Simulation summary

compound, space group, case, functional, remark, result
Sc2YN3, #164, vacancy on the Sc sublattice (V_Sc), r²SCAN with HSE06 band edges, further charges may be stable, (3+/3-) thermodynamic transition level above the valence band edge 0.24 eV; (3+/3-) thermodynamic transition level below the conduction band edge 0.67 eV
TaSe4Cl6, #2, -, r²SCAN+rVV10, -, 5d orbital population per Ta atom (occupied states) 3.2; 4p orbital population per Se atom (occupied states) 3.8; mean energy of the filled selenium 4p states measured from the valence band edge -3.93 eV; 3p orbital population per Cl atom (occupied states) 5.3; mean energy of the filled chlorine 3p states measured from the valence band edge -3.86 eV